First-principles data

Calculations on ZrRh5In4 (P4/mmm) with r²SCAN yield a volume of the conventional unit cell (10 atoms) of 167.3 Å³.
Calculations on LaNiCu11 (C2/m) with r²SCAN yield a unit cell volume of 344.0 Å³ and a number of atoms in the cell of 26.
With r²SCAN, we obtain for Ga2AlB3 (P-1) a unit cell volume (Z = 12) of 913.0 Å³ and a volume per atom of 12.68 Å³.
With PET-OMAD-S (machine-learned potential), we obtain for In6AlAs5Sb2 (R3m) a cell volume (hexagonal axes) of 1226 Å³, a number of atoms in the cell of 42 and a volume per atom of 29.20 Å³.
With r2SCAN+rVV10, we obtain for In3GaBi4 (P-43m) a volume of the unit cell of 258.7 Å³ and a number of formula units Z of 1.
With vdW-DF2, we obtain for Hf6CO2 (P-31m) a unit cell volume (Z = 1) of 148.9 Å³.
Calculations on TaNb3In2C2 (P3m1) with r2SCAN+rVV10 yield a unit-cell volume of 124.9 Å³ and a number of formula units Z of 1.
Calculations on LiCrC2O6 (R32) with PET-OMat-S (machine-learned potential) yield a volume of the unit cell (hexagonal axes) of 306.6 Å³, a number of formula units Z of 3 and a volume per atom of 10.22 Å³.